## NH4SbS2 (C2/c)
r2SCAN+rVV10 results
energy of formation: -0.38 eV per atom

## sinoite (Si2ON2)
r²SCAN results
density: 2.79 g/cm³
cohesive energy: 6.15 eV/atom
measured: density 2.84 g/cm³ (sinoite, calculated from X-ray cell)